DFT results

When Ba$_{2}$SrLa$_{5}$Ir$_{2}$Ga$_{10}$ (space group R-3m) is calculated with r²SCAN+rVV10, the unit cell volume (hexagonal axes, 60 atoms) is 1669 Å³ and the volume per atom is 27.81 Å³.
We ran PBEsol on ordered Si$_{0.625}$Ge$_{0.375}$ (space group P-43m) and found that its unit cell volume is 167.5 Å³ and its number of atoms in the cell is 8.
When Ba6As2PCl3 (space group C2/m) is calculated with r²SCAN+rVV10, the unit cell volume is 852.5 Å³, the number of atoms in the cell is 24 and the volume per atom is 35.52 Å³.
When Cd$_{2}$SSe (space group I-42d) is calculated with PBEsol, the unit cell volume is 423.3 Å³, the number of formula units Z is 4 and the volume per atom is 26.46 Å³.